[WC] CaMgGa2Al [No. 119] (remark: doubtful: it includes the strain energy of another functional's geometry): formation energy = -0.38 eV per atom
[SOGGA] CaPb [No. 123] (remark: doubtful: it includes the strain energy of another functional's geometry): formation energy = -0.54 eV per atom; vs experimental value: formation enthalpy = -119.7 kJ/mol
[r²SCAN] Hf3CoRu2 [No. 123]: formation energy = -0.70 eV per atom
[vdW-DF2] AcAg2BSe3S [No. 1]: formation energy = -0.79 eV per atom
[r2SCAN+rVV10] Cs3Tl3GeBr8 [No. 166]: formation energy = -1.27 eV per atom
[r²SCAN] Ac2ScInS6 [No. 14]: formation energy = -2.04 eV per atom
[r²SCAN] NaCdSbS3 [No. 15]: formation energy = -0.80 eV per atom
[DFT-LDA] NaSrAlH6 [No. 216] (remark: doubtful: it includes the strain energy of another functional's geometry): formation energy = -0.42 eV per atom
[r²SCAN] TiFeC [No. 189]: formation energy = -0.39 eV per atom
[r²SCAN] VMnRh2 [No. 123]: formation energy = -0.41 eV per atom
[r²SCAN] NaB3O5 [No. 14]: formation energy = -2.55 eV per atom; vs experimental value: formation enthalpy = -2.6476 eV/atom (monoclinic, 298 K)
[r2SCAN+U] PtAu2CrO6 [Cccm]: formation energy = -0.89 eV per atom